{"formula": "stannite HgCu2GeS4", "case": "substitutional chromium impurity at the copper site (Cr_Cu)", "xc": "r²SCAN with HSE06 band edges", "(0/+) thermodynamic transition level above the valence band edge [eV]": 0.93, "(0/+) thermodynamic transition level below the conduction band edge [eV]": 0.16}
{"formula": "Cu2MgSiSe2S2", "sg": "Fmm2", "case": "Cu vacancy", "xc": "r²SCAN with HSE06 band edges", "(-/0) thermodynamic transition level above the valence band edge [eV]": 0.14, "(-/0) thermodynamic transition level below the conduction band edge [eV]": 2.27}
{"formula": "cubic GaSb", "case": "vacant gallium site (Va_Ga)", "xc": "HSE06", "(2-/-) thermodynamic transition level above the valence band edge [eV]": 0.27, "(2-/-) thermodynamic transition level below the conduction band edge [eV]": 0.49, "(3-/2-) thermodynamic transition level above the valence band edge [eV]": 0.40, "(3-/2-) thermodynamic transition level below the conduction band edge [eV]": 0.35}
{"formula": "BeMgSi2P4", "sg": "I-4", "case": "vacant magnesium site (Va_Mg)", "xc": "DD-RSH-CAM", "remark": "further charges may be stable", "(3+/4+) thermodynamic transition level above the valence band edge [eV]": 0.36, "(3+/4+) thermodynamic transition level below the conduction band edge [eV]": 1.73, "(2+/3+) thermodynamic transition level above the valence band edge [eV]": 0.44, "(2+/3+) thermodynamic transition level below the conduction band edge [eV]": 1.65, "(0/2+) thermodynamic transition level above the valence band edge [eV]": 0.81, "(0/2+) thermodynamic transition level below the conduction band edge [eV]": 1.28}
{"formula": "BaAl2Te4", "sg": "P4/nbm", "case": "N on Te's site", "xc": "HSE06", "remark": "further charges may be stable", "(-/0) thermodynamic transition level above the valence band edge [eV]": 0.38, "(-/0) thermodynamic transition level below the conduction band edge [eV]": 1.87}
{"formula": "clinopyroxene ZnSiO3", "case": "substitutional nitrogen impurity at the oxygen site (N_O), Wyckoff position 8f (0.14, 0.47, 0.47)", "xc": "r²SCAN with HSE06 band edges", "(0/+) thermodynamic transition level above the valence band edge [eV]": 1.15, "(0/+) thermodynamic transition level below the conduction band edge [eV]": 4.40, "(-/0) thermodynamic transition level above the valence band edge [eV]": 2.36, "(-/0) thermodynamic transition level below the conduction band edge [eV]": 3.19}
{"formula": "chalcopyrite GaCuSe2", "case": "gallium antisite on the selenium site (Ga_Se)", "xc": "HSE06", "remark": "further charges may be stable", "(-/0) thermodynamic transition level above the valence band edge [eV]": 1.14, "(-/0) thermodynamic transition level below the conduction band edge [eV]": 0.28}
{"formula": "β-TiBa2O4", "case": "substitutional chromium impurity at the titanium site (Cr_Ti)", "xc": "HSE06", "remark": "further charges may be stable", "(2-/-) thermodynamic transition level above the valence band edge [eV]": 4.98, "(2-/-) thermodynamic transition level below the conduction band edge [eV]": 0.78, "(4-/2-) thermodynamic transition level above the valence band edge [eV]": 5.56, "(4-/2-) thermodynamic transition level below the conduction band edge [eV]": 0.21}